{"compound": "Ca2HfZr3Ir4", "space_group": "C222", "method": "DFT-r2SCAN", "average distance d_avg from Zr to the 4 nearest atoms [angstrom]": 2.691}